Simulation summary

1. Au2In2Sn (P3m1): LDA (remark: doubtful: it includes the strain energy of another functional's geometry) formation energy 0.01 eV per atom
2. ZnPb$_2$O$_2$I$_2$ (C2/m, monoclinic): r2SCAN+rVV10 formation energy -1.13 eV per atom
3. PaScLiSe$_4$ (Imma, orthorhombic): r2SCAN+rVV10 formation energy -1.70 eV per atom
4. RuLi (P-6m2, hexagonal): vdW-DF formation energy 0.10 eV per atom
5. NaCl-type CeS, at the r2SCAN geometry: RPA formation energy -1.97 eV per atom; vs measured: formation enthalpy -456.7 kJ/mol (298 K)
6. IrB$_2$ (Pmmn, orthorhombic): PBEsol formation energy -0.12 eV per atom
7. Hg$_3$MgCl$_8$ (R-3m, rhombohedral): r2SCAN+rVV10 formation energy -1.16 eV per atom
8. AlAg$_3$Ca$_3$ (C2/m, monoclinic): r2SCAN formation energy -0.29 eV per atom